- silver palladium oxide (Ag$_2$PdO$_2$) (Immm, #71): r2SCAN0 calculated minimum direct band gap 3.27 eV
- Ca5Ni9 (R3m): r²SCAN magnetic moment 0.11 μB per atom